Calculated properties

Crystal, Space group, Functional, Remark, Result, lab value
Zr-Ni-Al compound Zr3Ni6Al2, "Im-3m, no. 229", r²SCAN, -, shear modulus G 81.7 GPa; Young's modulus of elasticity 209 GPa; Poisson's ratio 0.28; mass density 7.25 g/cm³; B 158 GPa; universal anisotropy factor AU 0.35, -
GeBi2Te4, R-3m, TASK, -, direction-averaged hole mass mh (harmonic mean) 0.173 m_e, -
Rb4ZrS4 (rubidium zirconium sulfide), "P42/nmc, no. 137", r²SCAN+rVV10, -, principal component of the electric field gradient at the rubidium site -2.62 ×10²¹ V/m²; rubidium electric field gradient (EFG) asymmetry parameter 0.71; absolute value of eQV_zz/h at the rubidium nucleus 8.47 MHz; highest nuclear quadrupole resonance frequency of rubidium 4.58 MHz; principal component of the electric field gradient at the zirconium site -0.011 ×10²¹ V/m²; zirconium electric field gradient (EFG) asymmetry parameter 0.00, -
ordered Hg0.25Cd0.75S0.25Te0.75, "R3m, no. 160", r²SCAN, -, mass density 6.047 g/cm³; mean nearest-neighbour (NN) spacing 2.728 Å; length of lattice vector a 4.524 Å; unit-cell parameter c 44.28 Å; average Hg-site bond length (4 nearest neighbors) 2.817 Å, -
Sc-Hf-Ru compound ScHf3Ru4, "Pmmm, no. 47", r²SCAN, -, Sc 3d partial density of states at the Fermi level per eV per Sc atom 0.13; Hf 5d partial density of states at the Fermi level per eV per Hf atom 0.15; Ru 4d partial density of states at the Fermi level per eV per Ru atom 0.15, -
BaPt5Ge12 (barium platinum germanide), "C2/m, no. 12", r²SCAN, -, shear modulus G 46 GPa; Young's modulus of elasticity 122 GPa, -
MgWO4 (magnesium tungsten oxide), "C2/c, no. 15", r²SCAN+rVV10, -, energy above hull (E_hull) 81 meV per atom; energy of cohesion 6.22 eV per atom; mass density 6.46 g/cm³; formation enthalpy with spin-orbit coupling -2.606 eV per atom, "MgWO4 (P2/c): density = 6.89 g/cm³, formation enthalpy = -345.2 kcal/mol (298 K)"
"a-Al2O3-HfO2 (38.7 mol% HfO2, balance Al2O3)", -, r²SCAN+rVV10, a learned potential made the glass, harmonic specific heat at 100 K 0.158 J g⁻¹ K⁻¹; harmonic specific heat at 150 K 0.264 J g⁻¹ K⁻¹; harmonic specific heat at 200 K 0.358 J g⁻¹ K⁻¹; harmonic specific heat at 250 K 0.434 J g⁻¹ K⁻¹; harmonic specific heat at room temperature 0.493 J g⁻¹ K⁻¹; harmonic specific heat at 400 K 0.573 J g⁻¹ K⁻¹, -
trigonal Te (10-10) grown on hexagonal CaP (10-10), -, r²SCAN+rVV10, -, work of separation W_sep 0.93 J/m^2; minimum atom–atom distance between film and substrate 2.60 Å; interface dipole potential step ΔV 1.31 eV, -
LaLi5F8 (lanthanum lithium fluoride), "I-4m2, no. 119", PBEsol, -, softest optical mode frequency at q = 0 (negative if unstable) -44.56 cm-1; average electronic part of the relative permittivity 2.266; zero-frequency electronic refractive index (directional average) 1.505; optical birefringence (extraordinary minus ordinary) 0.003, -
Tl2ZnBr4, P21/m, r²SCAN shifted to the HSE06 gap+SOC, -, n∞ 2.10; ion-clamped dielectric constant 4.41; refractive index n (λ = 589 nm) 2.19; static electronic birefringence 0.102; double refraction for 589 nm light 0.121; constringence 17, -
Ca-Y-Ga compound CaYGa, "Cmcm, no. 63", r²SCAN, -, unscreened Drude ħω_p 2.74 eV; lowest bare plasma energy over all polarisations 2.05 eV; lowest plasmon frequency 12.01 eV; −ε′/ε″ (633 nm) 0.02; opaque-surface solar absorptance α_sol 47 %; visible transmittance T_vis at a film thickness of 10 nm 37 %, -